r2SCAN gives CaAgAl2 (space group Cmcm, orthorhombic) a magnetic moment of 0.00 μB per formula unit.
PBE gives YBi3Te4 (space group Pm-3m, cubic) a total magnetic moment of 0.00 μB/formula unit.